According to r2SCAN0, SbSeI (space group Pnma, No. 62) has a volume of the conventional unit cell (Z = 4) of 402.8 Å³.

At the r2SCAN meta-GGA level, In$_{2}$Ga$_{6}$Al (space group Cmmm, No. 65) shows a conventional cell volume (18 atoms) of 369.0 Å³ and a volume per atom of 20.50 Å³.

At the MACE-MPA-0 (machine-learned potential) level, rock-salt SnS shows a unit cell volume of 201.1 Å³ and a number of formula units Z of 4.

According to PET-OMAD-S (machine-learned potential), CdHg$_{4}$Se$_{3}$S$_{2}$ (space group P1, No. 1) has a cell volume V of 272.2 Å³ and a number of atoms in the cell of 10.

According to WC, TaRuC$_{2}$ (space group P$\bar{6}$, No. 174) has a cell volume (12 atoms) of 133.1 Å³.

According to r2SCAN+rVV10, ZnH$_{2}$Cl$_{2}$ (space group P4$_{2}$/mmc, No. 131) has a cell volume of 181.1 Å³ and a number of formula units Z of 2.

At the r2SCAN+rVV10 level, Cs$_{2}$Pb$_{2}$BrCl$_{5}$ (space group Amm2, No. 38) shows a unit cell volume of 711.6 Å³ and a number of formula units Z of 2.

At the r2SCAN+rVV10 level, PbSnTe$_{2}$ (space group P2$_{1}$/m, No. 11) shows a unit-cell volume (Z = 2) of 264.9 Å³.

At the DFT (PBE) level, Ga$_{2}$AlP$_{2}$As (space group P3m1, No. 156) shows a volume of the unit cell (6 atoms) of 130.6 Å³.

According to r2SCAN meta-GGA, YScZn$_{2}$ (space group Fm$\bar{3}$m, No. 225) has a unit cell volume of 329.1 Å³, a number of formula units Z of 4 and a volume per atom of 20.57 Å³.

According to MACE-MPA-0 (machine-learned potential), Mg$_{2}$FeGa$_{3}$ (space group P6$_{3}$/mmc, No. 194) has a unit cell volume of 197.1 Å³ and a number of formula units Z of 2.

According to r2SCAN+rVV10, Li$_{4}$Mg (space group R$\bar{3}$m, No. 166) has a cell volume (hexagonal axes, 15 atoms) of 315.6 Å³.